hexagonal hafnium diboride, +2.25% biaxial strain parallel to (10-10), zero out-of-plane strain by PET-MAD-S 1.6 (machine-learned potential) -> energy relative to the unstrained cell 14.59 meV/atom, mean in-plane stress, positive in tension 10.05 GPa
Ga2Ni4Sr3 (C2/m) by DFT (r2SCAN) (remark: metallic, and in good metals electrons carry most of the heat) -> bulk over shear modulus 2.08, longitudinal sound speed 3.79 km/s, transverse sound speed 2.05 km/s, mean sound speed 2.29 km/s, Debye temperature 248 K, minimum lattice thermal conductivity 0.58 W/(m K)
RhCa2P (R3m) by hybrid DFT (HSE06) -> calculated band gap 0.0 eV
SnTa, (001)-oriented film, t ≈ 11 Å, outermost Sn atoms replaced with Ge by TM -> work function 4.1 eV
magnesium metastannate (P21/m), -1.6% uniaxial deformation along [010] by BEEF-vdW -> volume 14 Å³ per atom
hilgardite-type Ca2B5O9Br by DFT (r2SCAN) -> mean Bader charge (Ca) 1.66 e, mean Bader charge (B) 2.43 e, mean Bader charge (O) -1.63 e, mean Bader charge (Br) -0.78 e
Cu2BaGeS4 (I-42m) by DFT (r2SCAN) -> energy of formation -0.9 eV per atom
AuMgLaSi2 (I-4m2) by DFT (r2SCAN) -> nearest neighbours (Si–Si) 2.35 Å, nearest neighbours (Au–Si) 2.63 Å, nearest neighbours (Mg–Si) 2.63 Å, nearest neighbours (La–Si) 3.26 Å
Ir4FeTi5 (P4/mmm) by DFT (r2SCAN) -> interband ε2 (0.5 eV) 40, interband ε2 (0.75 eV) 45, interband ε2 (1 eV) 28, interband ε2 (1.25 eV) 23, interband ε2 (1.5 eV) 24, interband ε2 (2 eV) 26
MoPrO4Br (P-1) by DFT (r2SCAN) -> hole mass (along a) 0.64 m_e
Sn2CdPbSe4 (Cmmm) by hybrid DFT (HSE06) (remark: doubtful: it includes the strain energy of another functional's geometry) -> energy relative to the P2/m order -17.72 meV/atom
Y2SeS2 (Immm), electrons in the conduction band by r²SCAN with spin–orbit coupling -> Seebeck coefficient at 300 K (doping 1e+18 per cm³) -429 μV/K, Seebeck coefficient at 300 K (doping 1e+19 per cm³) -237 μV/K, Seebeck coefficient at 300 K (doping 1e+20 per cm³) -87 μV/K, Seebeck coefficient at 300 K (doping 1e+21 per cm³) -41 μV/K
Al4SiO8 (C2/m) by DFT (r2SCAN) -> distance to the next valence band 0.42 eV
vanadium tetraphosphide (C2/c) by DFT (r2SCAN) -> elastic constant (C46) 11.5 GPa
RbUO3 (Pm-3m), at 300 K by r²SCAN+U -> median free path (heat carriers) 15 nm, median speed (heat carriers) 2.7 km/s, median lifetime (heat carriers) 5.6 ps
Ni19Pr5 (R-3m) by DFT (r2SCAN) -> plasma frequency 2.49 eV, rms Fermi velocity 2.24 ×10⁵ m/s, resistivity times mean free path 19.5 ×10⁻¹⁶ Ω m², lowest plasma frequency 2.00 eV, highest plasma frequency 2.70 eV, resistivity times mean free path along best axis 17.0 ×10⁻¹⁶ Ω m²